First-principles data

[r2SCAN] LaMgAl4 [P6/mmm, no. 191]: nearest-neighbour spacing d(Al–Al) = 2.66 Å, NN Mg–Al separation = 3.02 Å, NN La–Al separation = 3.36 Å
[r2SCAN] ordered ZrIn0.5Ga0.5 [P4/mmm, no. 123]: NN Zr–Ga separation = 2.92 Å, nearest-neighbour spacing d(In–In) = 3.08 Å
[r2SCAN+rVV10] CaLa2N [P-3m1]: NN La–N separation = 2.58 Å, nearest-neighbour spacing d(Ca–Ca) = 3.75 Å
[r2SCAN+rVV10] Bi2CuHfS5 [Cmc2_1, no. 36]: NN Cu–S separation = 2.27 Å, NN Hf–S separation = 2.44 Å, NN Bi–S separation = 2.66 Å
[r2SCAN] AuSb2O6 [P2_1/c, no. 14]: NN Sb–O separation = 1.95 Å, NN Au–O separation = 2.12 Å
[r2SCAN+rVV10] C34H24Cl2O6 [P-1, no. 2]: NN C–H separation = 1.08 Å, NN C–O separation = 1.24 Å, nearest-neighbour spacing d(C–C) = 1.37 Å, NN C–Cl separation = 1.73 Å
[r2SCAN] Ag2ZnAlS4 [I-4, no. 82]: NN Al–S separation = 2.26 Å, NN Zn–S separation = 2.33 Å, NN Ag–S separation = 2.51 Å
[r2SCAN+rVV10] CsNaTiSe3 [Cmcm, no. 63]: NN Ti–Se separation = 2.31 Å, NN Na–Se separation = 2.79 Å, NN Cs–Se separation = 3.57 Å
[r2SCAN+rVV10] RbCaAs [P4/nmm]: NN Ca–As separation = 2.95 Å, NN Rb–As separation = 3.47 Å
[r2SCAN+rVV10] Rb2CoCrS4 [Fddd, no. 70]: NN Cr–S separation = 2.17 Å, NN Co–S separation = 2.23 Å, NN Rb–S separation = 3.37 Å
[r2SCAN+rVV10] CuPdTe4 [P2/m]: NN Cu–Te separation = 2.61 Å, NN Pd–Te separation = 2.68 Å
[r2SCAN+rVV10] LaAgTe2 [P21/c]: NN Ag–Te separation = 2.79 Å, NN La–Te separation = 3.17 Å
[r2SCAN+rVV10] C15H15Br2NO4 [P-1, no. 2]: NN C–H separation = 1.07 Å, NN C–O separation = 1.21 Å, nearest-neighbour spacing d(C–C) = 1.37 Å, NN C–N separation = 1.38 Å, NN C–Br separation = 1.89 Å
[r2SCAN] Ti5VS10 [P-1, no. 2]: NN Ti–S separation = 2.38 Å, NN V–S separation = 2.45 Å
[r2SCAN] TiRhGa [P-62m, no. 189]: NN Rh–Ga separation = 2.56 Å, NN Ti–Rh separation = 2.70 Å
[r2SCAN] LaRhPdIn2 [P4/nmm, no. 129]: NN Pd–In separation = 2.61 Å, NN Rh–In separation = 2.64 Å, NN La–Rh separation = 3.35 Å